We ran DFT-r2SCAN on the Co-Cu-Al compound Co2CuAl4 (I4/mmm, #139) and found that its unit cell volume is 185.5 Å³, its number of formula units Z is 2 and its volume per atom is 13.25 Å³.
When CdHOBr (P63mc) is calculated with PET-OMAD-S (machine-learned potential), the cell volume is 127.7 Å³ and the number of formula units Z is 2.